Task: estimate the r2SCAN result for Hf6MnSb2 (P-62m, no. 189).
Answer: volume of the conventional unit cell 188.0 Å³, number of formula units Z 1 and volume per atom 20.89 Å³